r2SCAN gives orthorhombic HfRh4Si2 (Pnma, #62) an energy above hull of 0.0 meV/atom, a cohesive energy of 6.34 eV/atom, a states at Fermi level of 0.43 per eV per atom, an unenhanced Sommerfeld coefficient of 7.07 mJ/(mol K²), a density of 10.86 g/cm³ and a formation energy with spin-orbit coupling of -0.988 eV/atom.
r2SCAN gives VFeZn (I4mm) an energy above hull of 83 meV/atom, a cohesive energy of 3.64 eV/atom, a states at Fermi level of 0.69 per eV per atom, an unenhanced Sommerfeld coefficient of 4.86 mJ/(mol K²) and a density of 7.24 g/cm³.
r2SCAN predicts that monoclinic TlAg2SrF8 (P2/m, #10) has an energy above hull of 37 meV/atom, a cohesive energy of 3.63 eV/atom, a states at Fermi level of 0.30 per eV per atom, an unenhanced Sommerfeld coefficient of 8.5 mJ/(mol K²), a density of 6.32 g/cm³ and a formation energy with spin-orbit coupling of -2.234 eV/atom.
r2SCAN gives tetragonal YNi2Cu4 (I4/mmm, #139) an energy above hull of 69 meV/atom, a cohesive energy of 4.28 eV/atom, a states at Fermi level of 0.43 per eV per atom, an unenhanced Sommerfeld coefficient of 7.14 mJ/(mol K²) and a density of 8.21 g/cm³.
r2SCAN+U predicts that monoclinic LiCe2Cl6 (P21/c, #14) has an energy above hull of 0.0 meV/atom, a states at Fermi level of 1.10 per eV per atom, an unenhanced Sommerfeld coefficient of 23.22 mJ/(mol K²) and a density of 3.74 g/cm³.
r2SCAN gives orthorhombic Pd8In2Ga (Immm, #71) an energy above hull of 72 meV/atom, a cohesive energy of 4.15 eV/atom, a states at Fermi level of 0.29 per eV per atom, an unenhanced Sommerfeld coefficient of 7.6 mJ/(mol K²) and a density of 10.74 g/cm³.
r2SCAN gives hexagonal YHfCu2Ga2 (P-6m2, #187) an energy above hull of 6 meV/atom, a cohesive energy of 4.51 eV/atom, a states at Fermi level of 0.42 per eV per atom, an unenhanced Sommerfeld coefficient of 6.00 mJ/(mol K²), a density of 8.36 g/cm³ and a formation energy with spin-orbit coupling of -0.518 eV/atom.
r2SCAN predicts that tetragonal Sr2MnPd4As3 (P-4m2, #115) has an energy above hull of 84 meV/atom, a cohesive energy of 3.97 eV/atom, a states at Fermi level of 0.46 per eV per atom, an unenhanced Sommerfeld coefficient of 10.9 mJ/(mol K²) and a density of 7.37 g/cm³.
r2SCAN gives orthorhombic CaMn5P3 (Cmcm, #63) an energy above hull of 89 meV/atom, a cohesive energy of 3.80 eV/atom, a states at Fermi level of 0.44 per eV per atom, an unenhanced Sommerfeld coefficient of 9.27 mJ/(mol K²) and a density of 4.93 g/cm³.
r2SCAN gives tetragonal La2Ni4GeAs3 (P-4m2, #115) an energy above hull of 23 meV/atom, a cohesive energy of 4.78 eV/atom, a states at Fermi level of 0.53 per eV per atom, an unenhanced Sommerfeld coefficient of 12.6 mJ/(mol K²) and a density of 7.93 g/cm³.
r2SCAN predicts that tetragonal Sr5Pd2Ga (I4/mcm, #140) has an energy above hull of 0.0 meV/atom, a cohesive energy of 2.98 eV/atom, a states at Fermi level of 0.33 per eV per atom, an unenhanced Sommerfeld coefficient of 6.24 mJ/(mol K²) and a density of 4.60 g/cm³.
r2SCAN gives trigonal Pd2In2Al (P-3m1, #164) an energy above hull of 39 meV/atom, a cohesive energy of 3.94 eV/atom, a states at Fermi level of 0.24 per eV per atom, an unenhanced Sommerfeld coefficient of 2.80 mJ/(mol K²) and a density of 8.46 g/cm³.
r2SCAN predicts that cubic TaMn4Rh (F-43m, #216) has an energy above hull of 208 meV/atom, a cohesive energy of 4.44 eV/atom, a states at Fermi level of 0.56 per eV per atom, an unenhanced Sommerfeld coefficient of 7.92 mJ/(mol K²), a density of 10.11 g/cm³ and a formation energy with spin-orbit coupling of -0.058 eV/atom.
r2SCAN predicts that orthorhombic V3Mn5 (Cmmm, #65) has an energy above hull of 5 meV/atom, a cohesive energy of 3.94 eV/atom, a states at Fermi level of 0.33 per eV per atom, an unenhanced Sommerfeld coefficient of 6.24 mJ/(mol K²) and a density of 6.41 g/cm³.
r2SCAN gives monoclinic HfFe5P3 (P21/m, #11) an energy above hull of 5 meV/atom, a cohesive energy of 4.99 eV/atom, a states at Fermi level of 0.40 per eV per atom, an unenhanced Sommerfeld coefficient of 8.55 mJ/(mol K²), a density of 8.53 g/cm³ and a formation energy with spin-orbit coupling of -0.566 eV/atom.
r2SCAN gives orthorhombic SrCo2GeN (Cmcm, #63) an energy above hull of 38 meV/atom, a cohesive energy of 4.39 eV/atom, a states at Fermi level of 0.37 per eV per atom, an unenhanced Sommerfeld coefficient of 4.35 mJ/(mol K²) and a density of 6.61 g/cm³.
r2SCAN predicts that MgVGe (P4/nmm) has an energy above hull of 62 meV/atom, a cohesive energy of 3.74 eV/atom, a states at Fermi level of 0.10 per eV per atom, an unenhanced Sommerfeld coefficient of 0.72 mJ/(mol K²) and a density of 4.82 g/cm³.
r2SCAN predicts that Ta2Cr3Ga (R-3m) has an energy above hull of 88 meV/atom, a cohesive energy of 4.93 eV/atom, a states at Fermi level of 0.61 per eV per atom, an unenhanced Sommerfeld coefficient of 8.64 mJ/(mol K²), a density of 11.69 g/cm³ and a formation energy with spin-orbit coupling of -0.070 eV/atom.
r2SCAN predicts that MgRuRhSb (F-43m) has an energy above hull of 59 meV/atom, a cohesive energy of 4.40 eV/atom, a states at Fermi level of 0.41 per eV per atom, an unenhanced Sommerfeld coefficient of 3.92 mJ/(mol K²), a density of 9.45 g/cm³ and a formation energy with spin-orbit coupling of -0.399 eV/atom.
r2SCAN predicts that tetragonal RhAu2Zn5 (I4/mmm, #139) has an energy above hull of 34 meV/atom, a cohesive energy of 2.73 eV/atom, a states at Fermi level of 0.25 per eV per atom, an unenhanced Sommerfeld coefficient of 4.64 mJ/(mol K²), a density of 11.7 g/cm³ and a formation energy with spin-orbit coupling of -0.281 eV/atom.
r2SCAN predicts that tetragonal Fe3Pt4Cu (P4/mmm, #123) has an energy above hull of 22 meV/atom, a cohesive energy of 5.39 eV/atom, a states at Fermi level of 0.59 per eV per atom, an unenhanced Sommerfeld coefficient of 11.04 mJ/(mol K²), a density of 15.22 g/cm³ and a formation energy with spin-orbit coupling of -0.297 eV/atom.
r2SCAN predicts that orthorhombic ordered VW0.75Mo0.25 (Pmmm, #47) has an energy above hull of 7 meV/atom, a cohesive energy of 6.12 eV/atom, a states at Fermi level of 0.79 per eV per atom, an unenhanced Sommerfeld coefficient of 3.74 mJ/(mol K²), a density of 12.29 g/cm³ and a formation energy with spin-orbit coupling of -0.086 eV/atom.
r2SCAN predicts that rhombohedral Ti4Ni3 (R-3, #148) has an energy above hull of 82 meV/atom, a cohesive energy of 4.94 eV/atom, a states at Fermi level of 0.79 per eV per atom, an unenhanced Sommerfeld coefficient of 13.09 mJ/(mol K²) and a density of 6.31 g/cm³.
r2SCAN gives orthorhombic Zr6MoZn5 (Cmmm, #65) an energy above hull of 0.0 meV/atom, a cohesive energy of 4.21 eV/atom, a states at Fermi level of 0.66 per eV per atom, an unenhanced Sommerfeld coefficient of 18.7 mJ/(mol K²) and a density of 7.27 g/cm³.
r2SCAN predicts that ScTiCu4Zn2 (P4/mmm) has an energy above hull of 11 meV/atom, a cohesive energy of 3.63 eV/atom, a states at Fermi level of 0.49 per eV per atom, an unenhanced Sommerfeld coefficient of 9.28 mJ/(mol K²) and a density of 7.23 g/cm³.
r2SCAN+rVV10 predicts that monoclinic FePtSe4 (C2/m, #12) has an energy above hull of 68 meV/atom, a cohesive energy of 3.97 eV/atom, a states at Fermi level of 0.34 per eV per atom, an unenhanced Sommerfeld coefficient of 4.80 mJ/(mol K²), a density of 7.77 g/cm³ and a formation energy with spin-orbit coupling of -0.321 eV/atom.
r2SCAN predicts that Ni2RuAl3 (P4/mmm) has an energy above hull of 33 meV/atom, a cohesive energy of 5.11 eV/atom, a states at Fermi level of 0.32 per eV per atom, an unenhanced Sommerfeld coefficient of 4.56 mJ/(mol K²) and a density of 6.72 g/cm³.
r2SCAN predicts that RuAl6 (Cmcm) has an energy above hull of 0.0 meV/atom, a cohesive energy of 4.32 eV/atom, a states at Fermi level of 0.26 per eV per atom, an unenhanced Sommerfeld coefficient of 4.34 mJ/(mol K²) and a density of 4.02 g/cm³.
r2SCAN+rVV10 predicts that Y6Te5Se (C2/m) has an energy above hull of 31 meV/atom, a cohesive energy of 5.08 eV/atom, a states at Fermi level of 0.29 per eV per atom, an unenhanced Sommerfeld coefficient of 8.2 mJ/(mol K²), a density of 6.14 g/cm³ and a formation energy with spin-orbit coupling of -1.630 eV/atom.
r2SCAN+U gives orthorhombic lutetium nickelate (LuNiO3) (Imma, #74) an energy above hull of 73 meV/atom, a states at Fermi level of 0.10 per eV per atom, an unenhanced Sommerfeld coefficient of 1.20 mJ/(mol K²) and a density of 9.01 g/cm³.
r2SCAN gives tetragonal Cs4CmO5 (I4, #79) an energy above hull of 17 meV/atom, a cohesive energy of 3.81 eV/atom, a states at Fermi level of 0.61 per eV per atom, an unenhanced Sommerfeld coefficient of 1.72 ×10⁻⁴ k_B/K per atom, a density of 5.85 g/cm³ and a net moment of 4 μB per formula unit.
r2SCAN gives tetragonal Sc4HfRh5 (P4/mmm, #123) an energy above hull of 7 meV/atom, a cohesive energy of 6.01 eV/atom, a states at Fermi level of 0.50 per eV per atom, an unenhanced Sommerfeld coefficient of 11.7 mJ/(mol K²), a density of 8.65 g/cm³ and a formation energy with spin-orbit coupling of -1.041 eV/atom.